DFT results

| compound | symmetry | theory | unit-cell volume (8 atoms) [Å³] |
|---|---|---|---|
| rocksalt PbSe | Fm-3m | GFN1-xTB (tight binding) | 207.8 |